DFT results

- NbPtCu in P-6m2: r2SCAN meta-GGA cell volume V 44.49 Å³, number of atoms in the cell 3
- SrBiF5 in C2/c: PET-MAD-S 1.6+D3(BJ) (machine-learned potential) volume of the conventional unit cell (Z = 4) 397.8 Å³
- PbHSeBr in P63mc: DFT (PBEsol) volume of the conventional unit cell 216.0 Å³, number of formula units Z 2
- Hf2ZrSe3Te3 in P31m: rVV10 volume of the unit cell 257.8 Å³, number of formula units Z 1
- Ag2ZnSnS2Se2 in Fmm2: DFT-LDA unit cell volume (Z = 4) 743.0 Å³, volume per atom 23.22 Å³
- Si3Ge7 in Cm: DFT (PBE) volume of the unit cell 455.8 Å³, number of formula units Z 2
- TiTa6MoP8 in Cmm2: DFT (PBEsol) conventional cell volume 485.8 Å³, number of atoms in the cell 32
- YRuPO in P4/nmm: r2SCAN meta-GGA cell volume V 124.7 Å³, number of formula units Z 2
- Rb2NaGaI4 in P2/m: mBEEF volume of the unit cell 348.7 Å³, number of formula units Z 1
- Pd2InF8 in C2/m: rVV10 cell volume V 307.2 Å³, number of atoms in the cell 22
- Pd5Si3 in Cmmm: PET-OMat-S (machine-learned potential) volume of the conventional unit cell (16 atoms) 232.0 Å³, volume per atom 14.50 Å³
- Mg4InGaNb2N8 in Pm: DFT (PBEsol) unit cell volume 209.8 Å³, number of atoms in the cell 16, volume per atom 13.11 Å³
- Lu4Bi2Mg5Ge5O24 in I-42d: r2SCAN meta-GGA unit cell volume 1888 Å³, number of atoms in the cell 160
- Y3GeC in Pm-3m: r2SCAN meta-GGA cell volume (Z = 1) 111.2 Å³
- Li3Y7Ge2S8 in P1: r2SCAN meta-GGA unit-cell volume (20 atoms) 442.2 Å³
- K2OsCl5Br in I4mm: SevenNet-l3i5 (machine-learned potential) unit cell volume 517.4 Å³, number of formula units Z 2, volume per atom 28.74 Å³